DFT results

crystal & space group & system & functional & result \\
\hline
LaYSe$_3$(101) surface & Pnma, no. 62 & La (out of LaSe$_2$) termination above 2 Se (out of LaSe$_2$) and Se, from the bulk band edges & r2SCAN+rVV10 & surface electron affinity χ 3.75 eV \\
ZnAl$_4$As$_4$Se & R3m, no. 160 & at 300 kelvin & r²SCAN & a-axis phonon thermal conductivity κ$_{ph}$ 28 W/m·K; phonon thermal conductivity along b 28 W/m·K; lattice thermal conductivity κ$_l$ in the c direction 15 W/m·K \\